Bi10Mo3O24 (C2, No. 5), electrons as charge carriers by HSE06 + SOC => 300 K Seebeck coefficient when doped to 1e+18 carriers per cubic centimeter -624 μV/K, 300 K Seebeck coefficient when doped to 1e+19 carriers per cubic centimeter -426 μV/K, 300 K Seebeck coefficient when doped to 1e+20 carriers per cubic centimeter -236 μV/K, 300 K Seebeck coefficient when doped to 1e+21 carriers per cubic centimeter -77 μV/K
HfSn(PO4)2 (C2/m, No. 12), holes by HSE06 + SOC => 300 K Seebeck coefficient when doped to 1e+18 carriers per cubic centimeter 626 μV/K, 300 K Seebeck coefficient when doped to 1e+19 carriers per cubic centimeter 429 μV/K, 300 K Seebeck coefficient when doped to 1e+20 carriers per cubic centimeter 239 μV/K, 300 K Seebeck coefficient when doped to 1e+21 carriers per cubic centimeter 92 μV/K
TeO2 (P-1), electrons by r2SCAN + SOC => 300 K Seebeck coefficient when doped to 1e+18 carriers per cubic centimeter -613 μV/K, 300 K Seebeck coefficient when doped to 1e+19 carriers per cubic centimeter -416 μV/K, 300 K Seebeck coefficient when doped to 1e+20 carriers per cubic centimeter -234 μV/K, 300 K Seebeck coefficient when doped to 1e+21 carriers per cubic centimeter -87 μV/K
Mg2CdZn2S5 (I-4m2), electrons by HSE06 + SOC => 300 K Seebeck coefficient when doped to 1e+18 carriers per cubic centimeter -306 μV/K, 300 K Seebeck coefficient when doped to 1e+19 carriers per cubic centimeter -130 μV/K, 300 K Seebeck coefficient when doped to 1e+20 carriers per cubic centimeter -34 μV/K
hexagonal MoTe2, electrons as charge carriers by r2SCAN + SOC (remark: The undoped crystal's own electrons and holes change the coefficient by 10 μV/K or more up to 10¹⁹ per cm³ at 900 K, and the second set's often at heavier doping and lower temperature too. Those values hang on the gap, and on giving electrons and holes the same relaxation time. r2SCAN usually makes a gap too narrow. HSE06 gives these bands a gap of 1.15 eV) => 300 K Seebeck coefficient when doped to 1e+18 carriers per cubic centimeter -585 μV/K, 300 K Seebeck coefficient when doped to 1e+19 carriers per cubic centimeter -388 μV/K, 300 K Seebeck coefficient when doped to 1e+20 carriers per cubic centimeter -204 μV/K, 300 K Seebeck coefficient when doped to 1e+21 carriers per cubic centimeter -79 μV/K
Ba2Ti3O8 (C2/m, No. 12), holes by r2SCAN + SOC => 300 K Seebeck coefficient when doped to 1e+18 carriers per cubic centimeter 683 μV/K, 300 K Seebeck coefficient when doped to 1e+19 carriers per cubic centimeter 485 μV/K, 300 K Seebeck coefficient when doped to 1e+20 carriers per cubic centimeter 291 μV/K, 300 K Seebeck coefficient when doped to 1e+21 carriers per cubic centimeter 123 μV/K
Al5P3Se3 (Pmm2, No. 25), holes by r2SCAN + SOC => 300 K Seebeck coefficient when doped to 1e+18 carriers per cubic centimeter 559 μV/K, 300 K Seebeck coefficient when doped to 1e+19 carriers per cubic centimeter 360 μV/K, 300 K Seebeck coefficient when doped to 1e+20 carriers per cubic centimeter 166 μV/K, 300 K Seebeck coefficient when doped to 1e+21 carriers per cubic centimeter 33 μV/K
Zn2Ta2O7 (C2/m, No. 12), electrons as charge carriers by HSE06 + SOC => 300 K Seebeck coefficient when doped to 1e+18 carriers per cubic centimeter -540 μV/K, 300 K Seebeck coefficient when doped to 1e+19 carriers per cubic centimeter -343 μV/K, 300 K Seebeck coefficient when doped to 1e+20 carriers per cubic centimeter -160 μV/K, 300 K Seebeck coefficient when doped to 1e+21 carriers per cubic centimeter -45 μV/K
Ba2SrS3 (P-3m1, No. 164), electrons as charge carriers by r2SCAN + SOC => 300 K Seebeck coefficient when doped to 1e+18 carriers per cubic centimeter -503 μV/K, 300 K Seebeck coefficient when doped to 1e+19 carriers per cubic centimeter -307 μV/K, 300 K Seebeck coefficient when doped to 1e+20 carriers per cubic centimeter -130 μV/K, 300 K Seebeck coefficient when doped to 1e+21 carriers per cubic centimeter -32 μV/K
SrTi(AsO4)2 (C2/m, No. 12), holes by HSE06 + SOC => 300 K Seebeck coefficient when doped to 1e+18 carriers per cubic centimeter 704 μV/K, 300 K Seebeck coefficient when doped to 1e+19 carriers per cubic centimeter 506 μV/K, 300 K Seebeck coefficient when doped to 1e+20 carriers per cubic centimeter 309 μV/K, 300 K Seebeck coefficient when doped to 1e+21 carriers per cubic centimeter 124 μV/K
YNbPd2Sn2 (Pmn21, No. 31), electrons as charge carriers by r2SCAN + SOC (remark: The undoped crystal's own electrons and holes change the coefficient by 10 μV/K or more up to 10¹⁹ per cm³ at 600 K and up to 10²⁰ at 900 K, and the second set's often at heavier doping and lower temperature too. Those values hang on the gap, and on giving electrons and holes the same relaxation time. HSE06 gives these bands a gap of 0.54 eV) => 300 K Seebeck coefficient when doped to 1e+18 carriers per cubic centimeter -535 μV/K, 300 K Seebeck coefficient when doped to 1e+19 carriers per cubic centimeter -340 μV/K, 300 K Seebeck coefficient when doped to 1e+20 carriers per cubic centimeter -165 μV/K, 300 K Seebeck coefficient when doped to 1e+21 carriers per cubic centimeter -53 μV/K
orthorhombic-I ZrO2, holes by HSE06 + SOC => 300 K Seebeck coefficient when doped to 1e+18 carriers per cubic centimeter 679 μV/K, 300 K Seebeck coefficient when doped to 1e+19 carriers per cubic centimeter 481 μV/K, 300 K Seebeck coefficient when doped to 1e+20 carriers per cubic centimeter 285 μV/K, 300 K Seebeck coefficient when doped to 1e+21 carriers per cubic centimeter 98 μV/K